Simulation summary

## MgMnRhPt (F-43m, cubic)
r2SCAN results
states at Fermi level with spin-orbit coupling: 0.34 per eV per atom
cohesive energy with spin-orbit coupling: 4.48 eV/atom